{"compound": "Ba2NdNbO6", "space_group": "C2/m, monoclinic", "method": "PBEsol0", "remark": "other calculations of this phase find no net moment", "total magnetic moment [μB/formula unit]": 3.0}
{"compound": "Zn3MnSe4", "space_group": "P-43m, cubic", "method": "r²SCAN+rVV10", "magnetic moment per formula unit [μB]": 0.00}
{"compound": "MgGeBr4", "space_group": "R-3m", "method": "HSE06+D3", "total spin moment per formula unit [μB]": 0.00}
{"compound": "NaLi3CaC18As", "space_group": "P3m1, trigonal", "method": "r2SCAN", "magnetic moment [μB/formula unit]": 0.00}
{"compound": "CsCl-type TiCo", "method": "r2SCAN", "total magnetic moment [μB/formula unit]": 0.89}
{"compound": "Zr3TeCl7", "space_group": "P3m1, trigonal", "method": "r²SCAN+rVV10", "remark": "the magnetic order is undecided", "magnetic moment [μB per formula unit]": 3.00}
{"compound": "Pd8Ag2CAs", "space_group": "P4/mmm", "method": "r2SCAN", "magnetic moment [μB/formula unit]": 0.00}
{"compound": "Y3ThP4", "space_group": "Cmmm, orthorhombic", "method": "r²SCAN+rVV10", "magnetic moment [μB/formula unit]": 0.00}
{"compound": "Fe2OF3", "space_group": "Cm", "method": "r²SCAN+U", "magnetic moment [μB per formula unit]": 0.00}
{"compound": "MgNi2Al2O7", "space_group": "C2/c, monoclinic", "method": "PBE+U", "total spin moment [μB/formula unit]": 0.00}
{"compound": "B2 NiMn", "method": "LDA", "net magnetic moment [μB per formula unit]": 4.21}
{"compound": "HfPtSi", "space_group": "P4/nmm, tetragonal", "method": "r2SCAN", "magnetic moment [μB/formula unit]": 0.00}
{"compound": "SrMnGe", "space_group": "P4/nmm, tetragonal", "method": "LDA", "remark": "other calculations of this phase find no net moment", "magnetic moment per formula unit [μB]": 1.98}
{"compound": "Y3Ni2", "space_group": "C2/m, monoclinic", "method": "r2SCAN", "total spin moment per formula unit [μB]": 0.37}
{"compound": "VAs2O6", "space_group": "P21", "method": "r²SCAN+U", "magnetic moment per formula unit [μB]": 0.00}
{"compound": "AgMg2AlTe4", "space_group": "I-42m, tetragonal", "method": "r²SCAN+rVV10", "magnetic moment per formula unit [μB]": 0.00}
{"compound": "Ca2LuAsO6", "space_group": "R-3, rhombohedral", "method": "r2SCAN", "net magnetic moment [μB per formula unit]": 0.00}
{"compound": "In2AlBr6", "space_group": "P-4, tetragonal", "method": "r²SCAN+rVV10", "net moment per formula unit [μB]": 0.00}
{"compound": "Er2NiSb2", "space_group": "R3m", "method": "PBEsol", "remark": "4f moments left out", "total magnetic moment per formula unit [μB]": 0.00}
{"compound": "BaSrRh2Sn2", "space_group": "P4/nmm, tetragonal", "method": "r2SCAN", "total magnetic moment per formula unit [μB]": 0.00}
{"compound": "SiBr4", "space_group": "P2_1/c, monoclinic", "method": "r²SCAN+D4", "magnetic moment per formula unit [μB]": 0.00}
{"compound": "Y16FeW7O48", "space_group": "P1, triclinic", "method": "r2SCAN", "remark": "the magnetic order is undecided", "total spin moment [μB per formula unit]": 4.00}
{"compound": "CrSbCl", "space_group": "P3m1", "method": "LDA", "remark": "not the ground state", "magnetic moment [μB per formula unit]": 3.54}
{"compound": "Y2HfS5", "space_group": "Pbam", "method": "r2SCAN", "magnetic moment [μB per formula unit]": 0.00}
{"compound": "Ba3NbV2O9", "space_group": "P1, triclinic", "method": "PBE+U", "remark": "another spin order may be lower", "total magnetic moment [μB/formula unit]": 3.0}
{"compound": "Zr2AgSi", "space_group": "I4/mmm, tetragonal", "method": "r2SCAN", "magnetic moment [μB per formula unit]": 0.00}
{"compound": "Fe3CoGa", "space_group": "Cm", "method": "r²SCAN+rVV10", "total magnetic moment per formula unit [μB]": 9.48}
{"compound": "BaLaNbVO6", "space_group": "Pccm, orthorhombic", "method": "r2SCAN", "total magnetic moment per formula unit [μB]": 0.00}
{"compound": "MgCd4Se5", "space_group": "I-4, tetragonal", "method": "r²SCAN+rVV10", "magnetic moment per formula unit [μB]": 0.00}
{"compound": "KNpSn2Cl8", "space_group": "P-1, triclinic", "method": "r²SCAN+rVV10", "total spin moment per formula unit [μB]": 4.00}
{"compound": "Sc4TcGa", "space_group": "F-43m, cubic", "method": "r2SCAN", "total magnetic moment per formula unit [μB]": 0.00}
{"compound": "LiLu2NbO6", "space_group": "Pmn2_1, orthorhombic", "method": "HSE06", "magnetic moment [μB/formula unit]": 0.00}